Calculated properties

With r2SCAN meta-GGA, we obtain for CuAl2AsSe2 (No. 119) a phonon free energy Fph(50 K) of 37 meV atom⁻¹, a phonon free energy Fph(100 K) of 34 meV atom⁻¹, a phonon free energy Fph(200 K) of 16 meV atom⁻¹, a phonon free energy Fph(298 K) of -11 meV atom⁻¹, a phonon free energy Fph(600 K) of -137 meV atom⁻¹ and a phonon free energy Fph(1000 K) of -363 meV atom⁻¹.